Computed values

crystal	space group	method	absorptive part ε$_2$ of the interband dielectric function averaged from 800 to 2500 nm
MnPt6Ga	P4/mmm	DFT-r2SCAN	34